Compound  Symmetry  Method  Remark  Result
rhombohedral NaLiSn2I6  R3  r2SCAN meta-GGA  -  unit cell volume (hexagonal axes) 1171 Å³; number of formula units Z 3; volume per atom 39.05 Å³
tetragonal La2Rh2AlSi  P4mm  GGA-PBEsol  -  unit cell volume 127.6 Å³; number of atoms in the cell 6; volume per atom 21.26 Å³
CuAu-ordered AlGaN2  -  r2SCAN meta-GGA  -  unit cell volume 43.56 Å³; number of atoms in the cell 4
hexagonal NaGd3GeS7  P63  PBE+U  -  unit cell volume 516.2 Å³; number of atoms in the cell 24
rhombohedral SiSF8  R3  r2SCAN+rVV10  -  unit cell volume (hexagonal axes, 30 atoms) 620.4 Å³
cubic BaSrZrTiO6  F-43m  MACE-MPA-0+D3(BJ) (machine-learned potential)  -  unit cell volume 543.7 Å³; number of atoms in the cell 40
C13H17NO  P21  r2SCAN+rVV10  -  unit cell volume (Z = 2) 529.9 Å³
tetragonal TiNi4Ge5  P4/mmm  GGA-PBEsol  -  unit cell volume 131.1 Å³; number of formula units Z 1
tetragonal TaNbAl6  P4/mmm  PET-OMat-S (machine-learned potential)  -  unit cell volume 128.1 Å³; number of formula units Z 1
tetragonal BiOCl  P4/nmm  HSE06 hybrid DFT  -  unit cell volume (6 atoms) 119.2 Å³
cubic PtAgCuAl  F-43m  SevenNet-0 (machine-learned potential)  -  unit cell volume (16 atoms) 239.7 Å³; volume per atom 14.98 Å³
orthorhombic Rh2Al3  Fddd  GGA-PBEsol  -  unit cell volume 555.4 Å³; number of atoms in the cell 40
orthorhombic Ti5Al  Cmmm  r2SCAN meta-GGA  -  unit cell volume (12 atoms) 202.2 Å³
rhombohedral SnSi3C4  R3m  GFN1-xTB (tight binding)  -  unit cell volume (hexagonal axes) 281.3 Å³; number of atoms in the cell 24
AlB2-type yttrium diboride  -  r2SCAN meta-GGA  -  unit cell volume 36.45 Å³; number of formula units Z 1; volume per atom 12.15 Å³
rhombohedral SnGeSSe  R3m  GGA-PBEsol  doubtful: it relaxed to a cell whose proportions differ from the given one's by over 8%  unit cell volume (hexagonal axes, 12 atoms) 272.8 Å³; volume per atom 22.73 Å³
NbSn13  P4/m  GGA-PBEsol  -  unit cell volume (Z = 1) 377.3 Å³; volume per atom 26.95 Å³
CsGeBrCl2  Cm  DFT-LDA  doubtful  unit cell volume (Z = 2) 289.0 Å³
trigonal GeTaCSn  P3m1  PET-OMat-S (machine-learned potential)  -  unit cell volume 75.51 Å³; number of atoms in the cell 4
hexagonal CaPd5  P6/mmm  GGA-PBEsol  -  unit cell volume (Z = 1) 105.0 Å³
sulvanite copper niobium sulfide  -  revTPSS  -  unit cell volume 164.1 Å³; number of formula units Z 1
NaRa2CuO4  I4/mmm  r2SCAN meta-GGA  -  unit cell volume (16 atoms) 274.2 Å³; volume per atom 17.14 Å³
Ca2Sn3O8  C2/m  rigid-ion Morse (force field)  -  unit cell volume (26 atoms) 362.1 Å³
orthorhombic V3SiC  Cmcm  r2SCAN+rVV10  -  unit cell volume (20 atoms) 227.8 Å³